Calculated properties

- RbCdCl3 (rubidium cadmium trichloride) (Pnma, orthorhombic): r²SCAN and r²SCAN+rVV10 highest polar LO phonon frequency 258 cm⁻¹
- BaB2O4 (barium metaborate) (Pbcn, orthorhombic): r2SCAN highest polar LO phonon frequency 1560 cm⁻¹
- Fe3B7O14 (Cc, monoclinic): r²SCAN+U and HSE06 highest polar LO phonon frequency 1433 cm⁻¹
- SrLa2O4 (Pnma, orthorhombic): r2SCAN highest polar LO phonon frequency 568 cm⁻¹
- BaSrSeS (R3m, rhombohedral): r²SCAN and r²SCAN+rVV10 highest polar LO phonon frequency 253 cm⁻¹
- Na3As-type trirubidium antimonide: r²SCAN and r²SCAN+rVV10 highest polar LO phonon frequency 109 cm⁻¹
- MgVSiO5 (P1): r²SCAN+U and HSE06 highest polar LO phonon frequency 1049 cm⁻¹
- Mn3B7O13I (Mn-I boracite) (F-43c, cubic): r²SCAN+U and HSE06 highest polar LO phonon frequency 1223 cm⁻¹
- BiMn(BO3)2 (P-1): r²SCAN+U and HSE06 highest polar LO phonon frequency 1386 cm⁻¹
- KBiO2 (C2/c, monoclinic): r2SCAN highest polar LO phonon frequency 591 cm⁻¹
- In2GaAlTe4 (C2, monoclinic): r²SCAN and r²SCAN+rVV10 highest polar LO phonon frequency 326 cm⁻¹
- cobaltkieserite (CoSO4·H2O): r²SCAN+U and HSE06 highest polar LO phonon frequency 3432 cm⁻¹